Within DFT (r2SCAN), ZnCu₃Mg₂ in #194 is found to have a crystallographic density D_x of 5.87 g/cm3, a ΔE vs. competing phases of -3 meV per atom, an energy of cohesion of 2.94 eV/atom and an electronic density of states at the Fermi level N(E_F) of 0.34 per eV per atom.

double perovskite MoVSr₂O₆ was studied in DFT (r2SCAN), where its crystallographic density D_x equals 5.77 g/cm3, its ΔE vs. competing phases equals -5 meV per atom, its energy of cohesion equals 5.96 eV/atom and its electronic density of states at the Fermi level N(E_F) equals 0.14 per eV per atom.

Within r²SCAN+rVV10, GaScSb₂ in #10 is found to have a crystallographic density D_x of 5.71 g/cm3, a ΔE vs. competing phases of 235 meV per atom, an energy of cohesion of 3.64 eV/atom and an electronic density of states at the Fermi level N(E_F) of 0.24 per eV per atom.

Within r²SCAN+rVV10, In₂₇Rb₈Sb₁₉ in #146 is found to have a crystallographic density D_x of 5.44 g/cm3, a ΔE vs. competing phases of 3 meV per atom and an energy of cohesion of 2.74 eV/atom.

Within DFT (r2SCAN), hexagonal BaF₂ (remark: elastically unstable) is found to have a crystallographic density D_x of 5.77 g/cm3. Experimentally, BaF2 (Fm-3m) has a density of 4.83 g/cm³ (293 K).

Within DFT (r2SCAN), Al₃Zr₅C₂ in #59 is found to have a crystallographic density D_x of 5.39 g/cm3, a ΔE vs. competing phases of 40 meV per atom, an energy of cohesion of 6.15 eV/atom and an electronic density of states at the Fermi level N(E_F) of 0.33 per eV per atom.

Within r²SCAN+rVV10, a-Si-Bi-Pb-O (cation ratio Si:Bi:Pb = 39:33:28) (remark: a learned potential made the glass) is found to have a mass density ρ_m of 6.46 g/cm3.

Within r²SCAN+rVV10, a-Te-Sb-Ge (25 at.% Sb and 7 at.% Ge, balance Te) (remark: a learned potential made the glass) is found to have a dens. of 5.794 g/cm3, a Young modulus of 20.678 GPa, a mean coordination number of 2.589, an average distance between bonded atoms of 2.854 Å and an energy of formation of 0.027 eV/atom.

Li2MgMo6CN8 in R3m was studied in DFT (r2SCAN), where its crystallographic density D_x equals 7.01 g/cm3, its ΔE vs. competing phases equals 33 meV per atom, its energy of cohesion equals 5.43 eV/atom and its electronic density of states at the Fermi level N(E_F) equals 0.19 per eV per atom.

In₂SbAl₂P₅ in #119 was studied in DFT (r2SCAN), where its crystallographic density D_x equals 3.788 g/cm3, its average nearest-neighbor distance equals 2.488 Å, its unit-cell edge length a equals 4.051 Å, its cell parameter along the c axis equals 29.94 Å and its average of the 4 shortest interatomic distances from the Sb site equals 2.720 Å.

a-Se-S-Sb (34 at.% S and 19 at.% Sb, balance Se) was studied in r²SCAN+rVV10, where its dens. equals 4.066 g/cm3 and its average distance between bonded atoms equals 2.437 Å.

Within DFT (r2SCAN), Sr2GaRuO6 in C2/m is found to have a crystallographic density D_x of 6.18 g/cm3.